Calculated properties

When NaCuHfSe3 (Pnma) is calculated with r2SCAN meta-GGA, the unit cell volume (Z = 4) is 522.0 Å³. We ran r2SCAN meta-GGA on Co5Si (P-3m1) and found that its unit cell volume is 65.16 Å³, its number of atoms in the cell is 6 and its volume per atom is 10.86 Å³.